We ran r²SCAN+rVV10 on KLiZrTe3 [P21/m] and found that its effective hole mass m_h parallel to [101] is 0.31 m_0, its hole mass along the b-axis is 0.45 m_0 and its hole effective mass along a direction 5° from [10−1] is 13 m_0. When Rb2TiW3O12 [No. 5] is calculated with r2SCAN, the electron effective mass in a direction tilted 14 degrees from the perpendicular to the ab plane is 2.6 m_0, the electron mass parallel to the b-axis is 2.8 m_0 and the m_e* (14° from [100]) is 18 m_0. When ZnGa2Al2 [No. 72] is calculated with r2SCAN, the colour parameter L* is 92, the colour parameter a* is 0.00, the color parameter b* is -1 and the C* is 1. When BaZnGa2Ge [No. 119] is calculated with PBEsol, the density of states within about 0.2 eV of the Fermi energy is 0.333 states/eV per atom, the G_VRH is 27.46 GPa, the aggregate Young's modulus Y (VRH) is 70.80 GPa, the C11 is 79.91 GPa, the C12 is 44.67 GPa and the C13 is 40.40 GPa.